Calculated properties

We ran r²SCAN on BaNbSbO6 [Pc] and found that its optical dielectric constant is 4.43, its lowest zone-centre optical mode frequency is 66 cm⁻¹, its top of the phonon spectrum at Γ with the LO–TO correction applied is 847 cm⁻¹ and its mean wavenumber of the polar vibrational modes is 142 cm⁻¹.
When a freestanding sheet of PbSi₄C₄Sn [R3m, #160] (2 ML) is calculated with rev-vdW-DF2, the cleavage energy is 0.51 J m-2.